TbGa (Cmcm); r2SCAN (remark: 4f moments left out); d ln M/d ln V -0.70; incompressibility K 71.6 GPa
Ba2LaHfO6 (C2/m); r2SCAN; d ln M/d ln V 0.44; incompressibility K 106 GPa
Ce2Fe12P7 (P-6); r2SCAN; d ln M/d ln V 4.22; incompressibility K 141 GPa
Mn2VS6 (C2/m); r2SCAN+rVV10; d ln M/d ln V 0.31; incompressibility K 30.8 GPa
MnCoB2 (P2_1/m); r2SCAN; d ln M/d ln V 1.77; incompressibility K 256 GPa
GdPdP (P6_3/mmc); r2SCAN; d ln M/d ln V 0.07; incompressibility K 116 GPa
Sc3Fe4Ge2Si2 (Immm); r2SCAN; d ln M/d ln V 1.08; incompressibility K 118 GPa
CaLaC (C2/m); r2SCAN; d ln M/d ln V -0.26; incompressibility K 23.2 GPa
Mn3N (P6_322); r2SCAN; d ln M/d ln V 0.91; incompressibility K 91.6 GPa
Hf2Ti3In2 (C2/m); r2SCAN; d ln M/d ln V 1.90; incompressibility K 102 GPa
CrIr8 (I4/mmm); r2SCAN; d ln M/d ln V 3.94; incompressibility K 341 GPa
CeMgSi2 (I4_1/amd); r2SCAN; d ln M/d ln V 0.95; incompressibility K 70.3 GPa
TiV4Cr (P4/mmm); r2SCAN; d ln M/d ln V 6.01; incompressibility K 108 GPa
ZrAgAu (P2_1/m); r2SCAN; d ln M/d ln V 0.22; incompressibility K 135 GPa
CrPd6Pt (P4/mmm); r2SCAN; d ln M/d ln V 0.75; incompressibility K 186 GPa
ZrTa2Mn9 (R-3m); r2SCAN; d ln M/d ln V 1.76; incompressibility K 89.8 GPa
Mo2Mn3Si (R-3m); r2SCAN; d ln M/d ln V 2.13; incompressibility K 170 GPa
La3FeIn3Ge2 (P-62m); r2SCAN; d ln M/d ln V 0.67; incompressibility K 66.5 GPa
Sc12Co6Pd (Im-3); r2SCAN; d ln M/d ln V 5.30; incompressibility K 75.4 GPa
Hf3Co8Cu (R3m); r2SCAN; d ln M/d ln V 1.33; incompressibility K 177 GPa
trogtalite (cobalt diselenide); r2SCAN; d ln M/d ln V 1.19; incompressibility K 92.0 GPa
Ti4Co7Sn6 (R-3m); r2SCAN; d ln M/d ln V 1.99; incompressibility K 119 GPa
Nb5Fe (P4/mmm); r2SCAN; d ln M/d ln V 2.58; incompressibility K 168 GPa
BaSr4Fe5O15 (P4/mmm); r2SCAN+U; d ln M/d ln V 0.26; incompressibility K 161 GPa
MgMnRh2 (P4/mmm); r2SCAN; d ln M/d ln V 0.57; incompressibility K 151 GPa
YCo12B6 (R-3m); r2SCAN; d ln M/d ln V 1.72; incompressibility K 219 GPa
Fe2TiIn (P4/mmm); r2SCAN; d ln M/d ln V 1.06; incompressibility K 104 GPa
ZrFe5 (P6/mmm); r2SCAN; d ln M/d ln V 0.77; incompressibility K 152 GPa
Ni2Rh4IrPt (P4/mmm); r2SCAN; d ln M/d ln V 4.12; incompressibility K 254 GPa
Ti4Co2Pt3 (P-3m1); r2SCAN; d ln M/d ln V 0.37; incompressibility K 181 GPa
perovskite-type GdRh3B; r2SCAN; d ln M/d ln V 0.49; incompressibility K 191 GPa
Sc4CoCu2Ga (R-3m); r2SCAN; d ln M/d ln V 2.31; incompressibility K 89.8 GPa